Simulation summary

Bi3InSe6 (R-3m), R-3m order with 17% unlike pairs / HSE06+D3(BJ) (remark: doubtful: it includes the strain energy of another functional's geometry) / ΔE vs. R3m order: 0.546 meV/atom